When triclinic CaCo₃(CO₃)₄ [P1] is calculated with r2SCAN+U, the main component V_zz of the EFG tensor at Ca is -1.83 ×10²¹ V/m², the EFG asymmetry parameter η at the Ca site is 0.25, the abs(C_Q) for Ca is 1.80 MHz and the highest-frequency Ca NQR line is 0.384 MHz.

We ran r2SCAN meta-GGA on TcCu48Ge7 [Pmm2] and found that its bulk modulus B_0 is 155 GPa.

We ran r2SCAN+U+rVV10 on Tl2AgVCl6 [C2/m] and found that its electron effective mass for density of states calculations is 7.6 m_0, its CB effective density of states at 300 K is 5.2e+20 cm^-3, its gap to the next-higher conduction band in the same spin channel is 1.23 eV, its hole effective mass m_h* is 11 m_0, its hole density-of-states effective mass is 10 m_0 and its N_v at 300 K is 8.5e+20 cm^-3.

We ran r2SCAN+rVV10 on rhombohedral FrK₂Cu₃P₂ [R-3m] and found that its electron eff. mass (ab plane) is 0.38 m_0 and its m_e*[001] is 0.40 m_0.

When orthorhombic MnFe₃Pd₃Ni [Pmm2] ((001) biaxial strain, ε = +2.4%) is calculated with DFT (PBEsol), the spin polarization near the Fermi level is -54.75 %, the largest atomic spin magnetic moment is 3.467 μB, the strain energy per atom is 16.54 meV atom⁻¹ and the half-trace of the in-plane stress tensor (compression negative) is 8.236 GPa.

We ran r2SCAN+U on AgMn7O12 [Im-3] and found that its average Bader charge of Ag is 0.73 e, its average Bader charge of Mn is 1.89 e and its average Bader charge of O is -1.16 e.

We ran r2SCAN meta-GGA on rhombohedral NaDyS₂ [R-3m] and found that its ν of the strongest IR band is 186 1/cm, its intensity of the strongest infrared line is 1149 km/mol, its summed IR intensity ΣI_IR is 1500 km/mol and its highest longitudinal-optic (LO) polar mode frequency is 312 1/cm.

When orthorhombic La₃Pt₅Zn₆ [Pmmn] is calculated with r2SCAN meta-GGA, the nearest-neighbour Pt–Zn distance is 2.59 angstrom and the nearest-neighbour La–Pt distance is 3.05 angstrom.

When BeGaAlTe4 [I-4] is calculated with DFT (PBEsol), the volume per atom is 28 Å³/atom.

We ran r2SCAN meta-GGA on tetragonal V₃Fe₅B₂ [P4/mbm] and found that its ρλ product along the least favorable axis is 69.9 ×10⁻¹⁶ Ω m² and its transport spin polarization is 50 %.

When tetragonal Sr₂CeTi₂O₇ [I4/mmm] is calculated with r2SCAN+U, the nearest-neighbour Ti–O distance is 1.95 angstrom, the nearest-neighbour Sr–O distance is 2.46 angstrom and the nearest-neighbour Ce–O distance is 2.70 angstrom.

We ran r2SCAN with HSE06 band edges on a Ti-on-Sr antisite (Ti_Sr) in antiferrodistortive SrTiO₃ (remark: further charges may be stable; By its imaginary polar vibration the perfect crystal would distort at 0 K, and these numbers are for the undistorted form) and found that its zero-phonon line energy E_ZPL for capture of a hole by the defect with charge +1 is 2.74 eV, its Franck-Condon shift d_FC for capture of a hole by a center of charge +1 is 0.79 eV, its average phonon energy for hole capture in charge state +1 is 70 meV, its lower bound on the Huang–Rhys factor S for hole capture in charge state +1 is 11.3, its classical barrier for nonradiative hole capture in charge state +1 is 1.19 eV and its luminescence band maximum for radiative capture of a hole by the defect with charge +1 is 1.94 eV.

When tetragonal HoB₄ [P4/mbm] is calculated with r2SCAN with spin–orbit coupling (remark: The undoped crystal's own electrons and holes change the coefficient by 10 μV/K or more up to 10²¹ per cm³ at 300 K, up to 10²¹ at 600 K and up to 10²¹ at 900 K, and the second set's often at heavier doping and lower temperature too. Those values hang on the overlap, and on giving electrons and holes the same relaxation time. r2SCAN can close a real gap), the Seebeck coefficient S (undoped, DOS scattering, 300 K) is 2 μV/K, the Seebeck coefficient S (undoped, DOS scattering, 600 K) is -3 μV/K and the Seebeck coefficient S (undoped, DOS scattering, 900 K) is -6 μV/K.

We ran revTPSS on tetragonal Sc₂Mg₂Ag [I4/mmm] and found that its volume per atom is 22 Å³/atom.

When Au3InGaSn [P21/m] is calculated with r2SCAN meta-GGA, the mean density of states in a window of roughly ±0.4 eV centred on E_F is 0.325 states/eV per atom.

We ran r2SCAN+rVV10 on monoclinic Rb₂SrCaBr₆ [P2₁/c] and found that its main component V_zz of the EFG tensor at Rb is -1.52 ×10²¹ V/m², its EFG asymmetry parameter η at the Rb site is 0.07, its abs(C_Q) for Rb is 4.90 MHz, its highest-frequency Rb NQR line is 2.45 MHz, its main component V_zz of the EFG tensor at Sr is 0.76 ×10²¹ V/m² and its EFG asymmetry parameter η at the Sr site is 0.16.